DFT results

TbV4Fe8 (I4/mmm) | r2SCAN+DMFT at 600 K with a fixed double counting | sensitivity of the electrical resistivity to a factor-of-ten decrease in the assumed scattering rate: 18 % | paramagnetic PF (DMFT, 600 K): 0.0 μW/(cm K²) | paramagnetic-state electron thermal conductivity at 600 K from dynamical mean-field theory: 14.4 W m⁻¹ K⁻¹
VFeNiGa (F-43m) | r²SCAN | Re(ε) at 633 nm: 7.0 | imaginary part of the dielectric function at 633 nm: 29
K3Pt2O6 (R-3) | r²SCAN | E_f: -1.15 eV atom⁻¹
BaRhZn2 (Cmcm) | r²SCAN | plasma energy: 3.93 eV | rms band velocity at the Fermi level: 4.55 ×10⁵ m/s | ρ_0λ product: 16.2 ×10⁻¹⁶ Ω m² | minimum plasma energy ħω_p: 2.56 eV | plasma frequency along the direction where it is highest: 4.67 eV | ρ_0λ along the best axis: 12.4 ×10⁻¹⁶ Ω m²
Ti2Pt2GaAl (P-6m2) | r²SCAN | Fermi-level DOS including spin-orbit effects: 0.42 per eV per atom
SrEuGe2N4 (I-4) | r²SCAN | spacing between the uppermost valence band and the next one of like spin: 0.00 eV | absolute energy difference between the majority- and minority-spin VBMs: 2.44 eV
La2CrO5 (Pnma) | HSE06 | computed band gap: 3.18 eV
Fe4Au (I4/m) | r²SCAN | interband ε_2 at 0.5 eV: 64 | interband ε_2 at 0.75 eV: 28 | interband ε_2 at 1 eV: 23 | interband ε_2 at 1.25 eV: 22 | interband ε_2 at 1.5 eV: 21 | interband ε_2 at 2 eV: 15
DyPN2 (Pmmn) | r²SCAN (remark: 4f levels left out) | formation energy relative to the convex hull: 259 meV per atom | density: 5.95 g/cm3
Tl2CaUTe4 (P2/m) | r2SCAN+rVV10 | formation energy relative to the convex hull: 15 meV per atom | E_coh per atom: 3.86 eV atom⁻¹ | density: 7.12 g/cm3 | formation energy with SOC: -0.956 eV atom⁻¹
Zr3Co2IrGa3 (P-62m) | r²SCAN | 400–700 nm absorption cross section per volume of a sphere in water in the small-particle limit: 10 μm²/μm³ | 700–1350 nm absorption cross section per volume of a sphere in water in the small-particle limit: 3.9 μm²/μm³
L10 NiFe (P4/mmm), -1.5% uniaxial strain parallel to [100] | r²SCAN | wavenumber of the lowest-lying optical phonon at the Brillouin zone centre (negative if imaginary): 212.5 1/cm
RbCuZrS3 (Cmcm) | r²SCAN | S 3p-band center vs. VBM (occupied states): -3.29 eV
Sc2IBr2 (C2/m) | r2SCAN+rVV10 | average electron effective mass: 1.80 m_0
YBO3 (R-3c) | rSCAN | E_f: -3.41 eV atom⁻¹
Al4BSb5 (R3m) | optB88-vdW | E_f: -0.01 eV atom⁻¹
CS2 (R-3m) | HSE06+BSE | binding energy of the first direct exciton: 3.069 eV | excitation energy of the lowest-lying bright excitonic state: 3.295 eV
HfZrBi4 (I422) | r2SCAN+rVV10 | mean Bader atomic volume of hafnium: 17.2 Å³ | mean Bader atomic volume of zirconium: 16.8 Å³ | mean Bader atomic volume of bismuth: 30.6 Å³
BaPr2NiO5 (Immm) | r2SCAN+U | E_f: -2.96 eV atom⁻¹
BaPd2InSb (P4/nmm) | r2SCAN+rVV10 | Re(ε) at 633 nm: -8.0 | imaginary part of the dielectric function at 633 nm: 12
BaAgP (10-10) (P63/mmc) on top of InP (110) (F-43m) | r2SCAN+rVV10 with HSE06 band edges | valence band offset (film relative to the substrate): 1.24 eV | conduction band offset (film relative to the substrate): 0.59 eV
LiSrLaS3 (Pnma) | r²SCAN | La 5d orbital occupancy per atom: 1.8 | La 4f orbital occupancy per atom: 0.2 | La 4f-band center vs. VBM (occupied states): -1.13 eV | S 3p orbital occupancy per atom: 5.1 | S 3p-band center vs. VBM (occupied states): -1.57 eV
BaCaMg2Si2 (P-3m1) | r²SCAN | E_f: -0.42 eV atom⁻¹
Mg2RhGe2 (P4/mbm) | r²SCAN | interband ε_2 at 0.5 eV: 7.0 | interband ε_2 at 0.75 eV: 5.6 | interband ε_2 at 1 eV: 6.6 | interband ε_2 at 1.25 eV: 11 | interband ε_2 at 1.5 eV: 17 | interband ε_2 at 2 eV: 16